According to Stillinger-Weber (force field), Zn₈HgCdS₂Te₈ (Cm) has a unit cell volume of 1095 Å³, a number of atoms in the cell of 40 and a volume per atom of 27.38 Å³.
At the r²SCAN level, MnPd2Pt (P4/mmm) shows a unit cell volume (4 atoms) of 59.48 Å³.
At the PET-MAD-S 1.6 (machine-learned potential) level, Zn₇HgS₇Se (P3m1) shows a unit cell volume of 330.6 Å³, a number of formula units Z of 1 and a volume per atom of 20.66 Å³.
At the r2SCAN+U+rVV10 level, WCoI₅ (C2/m) shows a unit cell volume of 1062 Å³ and a number of formula units Z of 4.
According to GGA-PBEsol, In₂Au₄MgCa (C2/m) has a unit cell volume of 314.2 Å³ and a number of formula units Z of 2.
According to PET-MAD-S 1.6 (machine-learned potential), PtPdCs₄H₄ (Cmmm) has a unit cell volume (Z = 2) of 524.6 Å³.
According to GGA-PBEsol, W2Co3Ag3 (Amm2) has a unit cell volume (Z = 2) of 224.6 Å³ and a volume per atom of 14.03 Å³.
At the r²SCAN level, Zr₅Ge₃ (P6₃/mcm) shows a unit cell volume (16 atoms) of 317.8 Å³.